r2SCAN+U predicts that the nickel manganese oxide NiMn2O4 (space group Fdd2) has an energy of formation of -1.7 eV per atom.

DFT (r2SCAN) gives intermetallic Ba2AgIn2 (space group C2/m) an electrons per atom (filled shells, In 5p) of 2.8 and a band centre from the Fermi level (filled shells, In 5p) of -1.62 eV.

DFT (LDA) gives MnGa (space group P213) (at 15 GPa) a net moment of 0.9 μB per atom.

DFT (r2SCAN) gives Sr4Ir6O19 (space group I23) a net moment of 0.0 μB per atom.

DFT (PBEsol) gives the sodium yttrium bismuth selenide Na2YBiSe4 (space group P2/m) an energy of formation of -1.2 eV per atom.

DFT (r2SCAN) gives the scandium molybdenum nitride ScMoN2 (space group P-4m2) a calculated band gap of 0.1 eV.

DFT (r2SCAN) gives the barium rhodium molybdenum oxide Ba3Rh2MoO9 (space group P6_3/mmc) a rms displacement along one axis at 0 K (Ba) of 0.037 Å, a rms displacement along one axis at 0 K (Rh) of 0.030 Å, a rms displacement along one axis at 0 K (Mo) of 0.030 Å and a rms displacement along one axis at 0 K (O) of 0.057 Å.

hybrid DFT (HSE06) predicts that the (1 3 0) surface of barium lanthanum gold telluride BaLaAuTe3 (space group Cmcm) (terminated by Au over BaTe, from the bulk band edges) has a surface ionization energy of 4.3 eV.

DFT (r2SCAN) gives Co3Se2S2 (space group C2/m) a mean Bader charge (Co) of 0.73 e, a mean Bader charge (Se) of -0.51 e and a mean Bader charge (S) of -0.59 e.

r2SCAN+rVV10 predicts that Ba2PdAgSb2 (space group P-6m2) has an absorption of a small sphere in water (400 to 700 nm) of 18 μm²/μm³ and an absorption of a small sphere in water (700 to 1350 nm) of 9.0 μm²/μm³.

DFT (r2SCAN) predicts that ordered Zr0.25Ti0.75Sb (space group R3) has a resistivity times mean free path along worst axis of 18.6 ×10⁻¹⁶ Ω m².

DFT (r2SCAN) predicts that intermetallic Co2Al9 (space group P2_1/c) has a highest phonon energy of 57 meV.